First-principles data

* Li4PtIrO6 (C2): r²SCAN cell volume V 221.8 Å³, number of formula units Z 2
* zinc-blende CoO (F-43m): r2SCAN+U cell volume V (Z = 4) 94.88 Å³
* HgPdCl6 (R-3c): r2SCAN+rVV10 cell volume V (hexagonal axes, 48 atoms) 1108 Å³, volume per atom 23.09 Å³
* Pt<sub>9</sub>CoTi<sub>2</sub> (#123): r²SCAN cell volume V (12 atoms) 178.6 Å³
* SnPbSSe (#25): r²SCAN cell volume V 110.3 Å³, number of formula units Z 1
* LiKS (#194): GGA-PBEsol cell volume V (Z = 2) 133.3 Å³
* ZnCd<sub>4</sub>S<sub>4</sub>Te (#44): GAM cell volume V (20 atoms) 552.7 Å³, volume per atom 27.64 Å³
* HgZn<sub>2</sub>STe<sub>2</sub> (#44): GGA-PBEsol cell volume V (12 atoms) 322.2 Å³, volume per atom 26.85 Å³
* GeSi5 (Imm2): PET-OMAD-S (machine-learned potential) cell volume V (12 atoms) 244.9 Å³, volume per atom 20.41 Å³
* Zn<sub>4</sub>S<sub>2</sub>SeTe (#8): GGA-PBE cell volume V (16 atoms) 368.8 Å³
* CuIr<sub>4</sub>MnGe<sub>2</sub> (#123): GGA-PBEsol (remark: not the ground state) cell volume V (8 atoms) 108.0 Å³, volume per atom 13.50 Å³
* Zr<sub>2</sub>FeCuO<sub>6</sub> (#146): GGA-PBE cell volume V (hexagonal axes, Z = 3) 360.9 Å³